As measured, Ga2Se3 (phase not stated) has a standard entropy of 194.14 J/(mol K) (298 K).
Task: estimate the r2SCAN+rVV10 result for Ga2Se3 in I41md, No. 109.
Answer: vibrational entropy at 50 K 30.0 J/(mol K), vibrational entropy at 100 K 73.0 J/(mol K), vibrational entropy at 200 K 140.0 J/(mol K), vibrational entropy at 298 K 185.5 J/(mol K), vibrational entropy at 600 K 269.5 J/(mol K) and vibrational entropy at 1000 K 333.0 J/(mol K)